Simulation summary

C16H14CuIN2S3 (P-1), H vacancy, site 2i at 0.18 0.92 0.2 by r²SCAN+rVV10 with HSE06 band edges (remark: further charges may be stable) -> (0/−1) level relative to the valence band maximum 1.76 eV, (0/−1) level's depth below the conduction band minimum 1.22 eV
Cu1 Te4 Zn3 (P-43m, #215), biaxially strained by -1% in the (110) plane by MACE-MPA-0 (machine-learned potential) (remark: without LO-TO splitting) -> highest Γ-point phonon frequency 170 cm-1
Se2 Sr1 Te1 (Pmn21, #31) by r²SCAN and r²SCAN+rVV10 -> highest LO frequency of the IR-active modes 210 cm-1
H6 N4 Ni1 O4 (C2/m, #12), at 2 gigapascals by vdW-DF-cx (remark: doubtful) -> m_h* (harmonic average over directions) 7.672 m_e
melt-quenched amorphous silicon-antimony-tellurium-selenium (11 at.% Si, 24 at.% Sb, 28.6 at.% Te and 36.4 at.% Se) by r²SCAN+D3 (remark: a learned potential made the glass) -> ΔE_f -0.159 eV/atom
Y3Rh2AuZn3 (P-62m) by DFT-r2SCAN -> imaginary dielectric function ε_2 (interband only) at 0.5 eV 96, imaginary dielectric function ε_2 (interband only) at 0.75 eV 60, imaginary dielectric function ε_2 (interband only) at 1 eV 44, imaginary dielectric function ε_2 (interband only) at 1.25 eV 39, imaginary dielectric function ε_2 (interband only) at 1.5 eV 24, imaginary dielectric function ε_2 (interband only) at 2 eV 16
Rb4Hf2B7N7F12 (P3) by DFT-r2SCAN -> modulus of rigidity (G) 27 GPa, Young's modulus E 68 GPa
Ca4AgO5 (I4/m) by DFT-r2SCAN -> average volume per atom 13 A^3/atom
melt-quenched amorphous SiN1.333, Tl-for-Si substitution (TlSi) by DFT-HSE06 (remark: this method failed its lab check in oxides; a learned potential made the glass) -> std. dev. of the -1/-2 charge transition level (above VBM, over sites) 0.55 eV, std. dev. of the -2/-3 charge transition level (above VBM, over sites) 1.01 eV, std. dev. of the -1/-3 charge transition level (above VBM, over sites) 0.71 eV
La1 Sc5 (Cm, #8) by DFT-r2SCAN -> density of states at the Fermi level 1.06 per eV per atom
Au1 Cu1 Hf2 Zr2 (Cmmm, #65), (131) surface by DFT-r2SCAN -> work function Φ 4.0 eV
Bi4 Pt3 Rh1 (P2/m, #10) by DFT-r2SCAN -> C11 210 GPa, C12 87.2 GPa, C13 87.5 GPa, C22 156 GPa, C23 104 GPa, C33 157 GPa
Cs2AgBiCl6 double perovskite (Fm-3m, #225) by DFT-PBEsol -> static relative permittivity 13
melt-quenched amorphous Si39.4Ca2.5O11.6N46.5 by r²SCAN+rVV10 (remark: a learned potential made the glass; this method failed its lab check; its conductivities tend to be low) -> κ_AF(300 K) 1.29 W/(m·K), thermal diffusivity κ/(ρc) at room temperature 0.632 mm²/s
Pd1 Sb4 (P21/c, #14) by r²SCAN+rVV10 -> average Bader volume of Pd 20.4 Å^3, average Bader volume of Sb 27.8 Å^3
Y9C (P21/m) by DFT-r2SCAN -> mass density 4.40 g/cm³, E_hull (compound itself excluded from the hull) 19 meV/atom, E_coh 4.58 eV/atom, N(E_F) 0.74 per eV per atom
F1 H3 Si1 (P21/c, #14), +2.25% shear deformation between [001] and [010] by r²SCAN+D3(BJ) (remark: doubtful) -> electron band mass 0.92 m_e
Al2 Ca4 Mg1 O14 Si3 (P1, #1) by DFT-r2SCAN -> modulus of rigidity (G) 46 GPa, Young's modulus E 121 GPa
Ce4ThO10 (I4/m) by DFT-r2SCAN -> E_f -3.8 eV/atom
Mo1 S4 W1 (Pm, #6) by vdW-DF3-opt2 -> average volume per atom 18 A^3/atom
Be1 Mg1 Se2 (I-42d, #122) by r²SCAN+rVV10 -> modulus of rigidity (G) 30 GPa, Young's modulus E 77 GPa
Ge5 Rh3 Sr2 (Ibam, #72) by DFT-r2SCAN -> average volume per atom 19 A^3/atom
Cu4Au (C2/m) by DFT-r2SCAN -> C11 237 GPa, C12 118 GPa, C13 138 GPa, C22 238 GPa, C23 126 GPa, C33 197 GPa
Al1 Ni1 Tm1 (P-62m, #189) by DFT-r2SCAN -> (ρλ)_max (worst transport axis) 17.1 ×10⁻¹⁶ Ω m²
C2 Sc1 Ti1 (P63/mmc, #194) by DFT-r2SCAN -> unscreened Drude plasma frequency ħω_p 3.92 eV, unscreened plasma energy (minimum over polarisation directions) 3.50 eV, lowest plasmon energy 1.15 eV, onset of interband transitions 0.52 eV, optical transparency window width ΔE above the plasmon 0.00 eV, percentage of solar radiation absorbed by an opaque slab 59 %
Cl1 I1 Se1 (P1, #1) by optPBE-vdW -> lowest zone-centre optic mode frequency (negative when imaginary) 23.47 cm-1
Ca2TiReO6 (P21/m) by r²SCAN+U -> E_f -2.9 eV/atom
K3 Sn2 Te6 U1 (C2/m, #12) by r²SCAN+rVV10 -> energy above the convex hull 9 meV/atom, E_coh 3.45 eV/atom, mass density 5.23 g/cm³, ΔH_f (incl. SOC) -0.891 eV/atom
Ca2 Ga2 Zn3 (C2/m, #12) by DFT-r2SCAN -> n(Zn 3d) per atom summed over filled states 10, mean energy of the filled zinc 3d states measured from the Fermi level -7.54 eV, n(Ga 4s) per atom summed over filled states 1.6, mean energy of the filled gallium 4s states measured from the Fermi level -6.13 eV, n(Ga 4p) per atom summed over filled states 3.3, mean energy of the filled gallium 4p states measured from the Fermi level -2.28 eV
SrCaGa (Pnma) by DFT-r2SCAN -> local magnetic moment on Sr 0.07 Bohr magnetons, local magnetic moment on Ca 0.09 Bohr magnetons, local magnetic moment on Ga 0.34 Bohr magnetons
solid hydrogen peroxide (HO) (P41212, #92), at 8 gigapascals by rVV10 -> lowest zone-centre optic mode frequency (negative when imaginary) 133.2 cm-1
YReFe2B2 (R-3m) by DFT-r2SCAN -> site magnetic moment (max.) 2.25 Bohr magnetons, J_s 0.00 T, abs(P(E_F)) 0.00 %, energetic preference for ferromagnetism over the lowest-lying alternative ordering -19.1 meV per magnetic atom